{"compound": "cubic LiCoH₃", "space_group": "Pm3̄m, no. 221", "method": "r2SCAN meta-GGA", "mass per unit volume [g/cm3]": 3.42, "decomposition energy ΔEd (compound minus competing phases) [meV per atom]": -33, "cohesion energy [eV per atom]": 2.90, "density of states at the Fermi level [per eV per atom]": 0.06}
{"compound": "Na3GdBr6", "space_group": "R-3", "method": "r²SCAN+rVV10", "mass per unit volume [g/cm3]": 3.82, "decomposition energy ΔEd (compound minus competing phases) [meV per atom]": 27, "cohesion energy [eV per atom]": 3.56}
{"compound": "orthorhombic Cs₂ScBr₅", "space_group": "Cmcm, no. 63", "method": "r²SCAN+rVV10", "mass per unit volume [g/cm3]": 3.80, "decomposition energy ΔEd (compound minus competing phases) [meV per atom]": 23, "cohesion energy [eV per atom]": 3.70}
{"compound": "WIrBeB3", "space_group": "Pmn21", "system": "no spin", "method": "r2SCAN meta-GGA", "mass per unit volume [g/cm3]": 12.01, "cohesion energy [eV per atom]": 6.51, "density of states at the Fermi level [per eV per atom]": 0.18}
{"compound": "monoclinic NaTlBaO₃", "space_group": "C2/c, no. 15", "method": "r²SCAN+rVV10", "mass per unit volume [g/cm3]": 7.13, "decomposition energy ΔEd (compound minus competing phases) [meV per atom]": 1, "cohesion energy [eV per atom]": 4.16}
{"compound": "SrEuRh4P4", "space_group": "P4/mmm", "method": "r2SCAN meta-GGA", "mass per unit volume [g/cm3]": 7.44, "decomposition energy ΔEd (compound minus competing phases) [meV per atom]": 69, "cohesion energy [eV per atom]": 4.99, "density of states at the Fermi level [per eV per atom]": 0.47}
{"compound": "SrSn", "space_group": "Cmcm", "method": "DFT (PBE)", "mass per unit volume [g/cm3]": 4.85, "decomposition energy ΔEd (compound minus competing phases) [meV per atom]": -72, "cohesion energy [eV per atom]": 3.07, "density of states at the Fermi level [per eV per atom]": 0.47, "observed": "density = 5.02 g/cm³ (CrB type, X-ray diffraction)"}
{"compound": "NaZn2Bi2", "space_group": "I4/mmm", "method": "r²SCAN+rVV10", "mass per unit volume [g/cm3]": 7.26, "decomposition energy ΔEd (compound minus competing phases) [meV per atom]": 52, "cohesion energy [eV per atom]": 2.04, "density of states at the Fermi level [per eV per atom]": 0.19}